We ran r²SCAN on Mo10Re3Al in P4/mmm and found that its resistivity–MFP product is 13.7 10⁻¹⁶ Ω m², its ρλ along the best axis is 11.0 10⁻¹⁶ Ω m², its resistivity–mean free path product along the least favorable axis is 27.5 10⁻¹⁶ Ω m² and its net transport spin polarization along the majority-spin direction is 0.00 %.